compound	symmetry	functional	remark	result
Pb$_{3}$MgS$_{4}$	R-3m	DFT-PBEsol	-	unit cell volume (hexagonal axes) 567.3 Å³; number of formula units Z 3; volume per atom 23.64 Å³
HgF	I4/mmm	PET-OMat-S+D3(BJ) (machine-learned potential)	-	unit cell volume 152.7 Å³; number of atoms in the cell 8
GaAlPSb	R3m	rev-vdW-DF2	-	unit cell volume (hexagonal axes, 12 atoms) 301.2 Å³
Y3IrPd2Al3	P-62m	PET-OMat-S (machine-learned potential)	-	unit cell volume (9 atoms) 179.2 Å³
Ag$_{2}$In$_{4}$BiSbTe$_{4}$	C222	DFT-PBEsol	-	cell volume V (Z = 2) 818.6 Å³
ordered Sn$_{0.25}$Si$_{0.25}$Ge$_{0.5}$	R3m	PET-MAD-S 1.6 (machine-learned potential)	-	cell volume (hexagonal axes) 300.1 Å³; number of atoms in the cell 12
Sc$_{2}$GaN$_{3}$	I4/mmm	PET-OMAD-S (machine-learned potential)	-	conventional cell volume 127.9 Å³; number of atoms in the cell 12
TiSiGe	Amm2	DFT-r2SCAN	-	unit cell volume 181.5 Å³; number of formula units Z 4
PtNiSi$_{2}$	Pmn2$_{1}$	WC	-	unit cell volume (Z = 2) 108.8 Å³
Ge5SnN8	Pm	DFT-r2SCAN	-	volume of the conventional unit cell 182.0 Å³; number of formula units Z 1
PdGa	Pm-3m	PET-MAD-S 1.6 (machine-learned potential)	-	conventional cell volume (Z = 1) 28.93 Å³
Co7Ga	I4/mmm	DFT-HSE06	doubtful	conventional cell volume (16 atoms) 186.5 Å³